Computed values

1. In₄Al₃GaSe₁₂ (space group No. 146), neutral In vacancy defect (Vac_{In}) (site 3 of 4), supercell size: 40 atoms: HSE03 (remark: doubtful) net magnetic moment of the simulation cell (spin only) 3 μ_B, largest local spin magnetic moment μ_spin 0.307 μ_B
2. SnSiO₄ (space group No. 113), neutral Sn vacancy defect (Vac_{Sn}), supercell size: 24 atoms: DFT (PBE) net magnetic moment of the simulation cell (spin only) 3.918 μ_B, largest local spin magnetic moment μ_spin 0.452 μ_B